Simulation summary

| formula | space group | case | theory | remark | substitutional energy [eV] |
|---|---|---|---|---|---|
| Ba2MgO6Ru | Fm-3m, No. 225 | substitutional Zn impurity at the Mg site (ZnMg), 1/4 substitution | GGA-PBEsol | not the ground state | 3.0 |
| CN4Nb3V2 | P3m1, No. 156 | substitutional Bi impurity at the Nb site (Bi_Nb) (site 1 of 3), 1/12 substitution | GGA-PBEsol | - | 7.1 |
| stannite CdCu2SiTe4 | I-42m, No. 121 | substitutional Cr impurity at the Cd site (CrCd), 1/4 substitution | HSE06 | - | 0.6 |
| NbVC | P3m1 | S substituting for C (next to 6 V), 1 in 12 | GGA-PBEsol | - | -0.1 |